First-principles data

| crystal | symmetry | system | theory | remark | result | experiment |
|---|---|---|---|---|---|---|
| LaPdAl | Pnma | - | PBEsol | - | Debye temperature from elastic constants 235.2 K | - |
| YAuS₂ | P6₃/mmc | - | r²SCAN+rVV10 | - | valence-band hole effective mass within the ab plane 0.77 m0; c-axis hole mass mh,c 0.39 m0 | - |
| Na₄Mg(SCN)₆ | P3̄1c | - | r²SCAN with spin–orbit coupling | - | valence-band spin-splitting energy 0.00 meV; α (VB spin splitting) 0.00 eV Å; conduction-electron spin splitting 0.00 meV; k-linear conduction-band spin-splitting coefficient 0.00 eV Å | - |
| Co₆OF₁₁ | C2 | - | r²SCAN+U | - | site-projected magnetic moment of O 0.34 μ_B | - |
| ScIrCoB₂ | I4̄m2 | - | r²SCAN+rVV10 | - | DOS within ~0.4 eV of EF 0.436 states/eV per atom | - |
| NaSrP | P6̄2m | - | r2SCAN | - | relative energy of the half-Heusler phase 17 meV per atom | - |
| PtAg₆Au₅ | C2/m | - | r2SCAN | - | unscreened intraband plasma energy 7.22 eV; unscreened plasma energy (minimum over polarisation directions) 6.82 eV; −ε1/ε2 at 633 nm 1.3; absorptance averaged over the solar spectrum in the opaque limit 23 %; daylight transmission at 10 nm thickness 44 %; spectral width of the indefinite-permittivity range 0.00 eV | - |
| Ni6GaGe | P4/mmm | - | r2SCAN | - | unscreened intraband plasma energy 2.63 eV; unscreened plasma energy (minimum over polarisation directions) 2.52 eV; lowest plasmon energy ħω_pl 18.06 eV; −ε1/ε2 at 633 nm 0.51; absorptance averaged over the solar spectrum in the opaque limit 32 %; daylight transmission at 10 nm thickness 18 % | - |
| V₂NiB₂ | P4/mbm | - | r2SCAN | - | elastic stiffness constant C11 457 GPa; elastic stiffness constant C12 155 GPa; elastic stiffness constant C13 226 GPa; elastic stiffness constant C33 381 GPa; elastic stiffness constant C44 245 GPa; elastic stiffness constant C66 217 GPa | - |
| MgInGaSe₄ | I4̄ | - | r²SCAN+rVV10 | - | elastic stiffness constant C11 49.2 GPa; elastic stiffness constant C12 22.9 GPa; elastic stiffness constant C13 32.3 GPa; elastic stiffness constant C33 50.7 GPa; elastic stiffness constant C44 28.2 GPa; elastic stiffness constant C66 21.5 GPa | - |
| Cu₂ZnGeTe₃S | Cm | aluminum incorporated on the zinc sublattice (Al_{Zn}), growth conditions giving the lowest defect formation energy | r²SCAN+rVV10 with HSE06 band edges | - | formation energy with the Fermi level at midgap 0.82 eV | - |
| CaCu5-type LaCo₅ | P6/mmm | - | r²SCAN with spin–orbit coupling | - | magneto-crystalline anisotropy energy density K_MCA 6.84 MJ/m³; E_MCA 0.75 meV per magnetic atom; μ₀H_a 16 T; κ (magnetic hardness) 2.78; theoretical maximum energy product 222 kJ/m³; spin magnetization μ₀M 1.06 T | magnetic anisotropy constant 6.3 MJ/m³ (hexagonal, uniaxial Ku, from extrapolated anisotropy field), saturation magnetisation 0.91 T (CaCu5 type, 298 K) |
| La₃SbO₃ | C2/m | at a temperature of 600 K | r2SCAN | - | a-axis κph within one 100 nm crystallite 0.95 W/m-K; lattice contribution to the thermal conductivity along b within one grain of size 100 nm 1.7 W/m-K; intragranular κ_lat along the c axis (grain size 100 nm) 0.89 W/m-K | - |
| TaNbFe₄Pt₂ | P4/mmm | SL with (m, n) = (1, 1) | r2SCAN | doubtful: it includes the strain energy of another functional's geometry | formation energy per atom -0.18 eV/atom | - |
| ScZnSn₂ | P4/mmm | - | r2SCAN | - | ε″ (interband, 3 eV) 15; ε″ (interband, 5 eV) 7.3 | - |
| Ba₃SrO₃ | Pm3̄m | - | r2SCAN | - | magnetization M 0.00 Bohr magnetons per atom | - |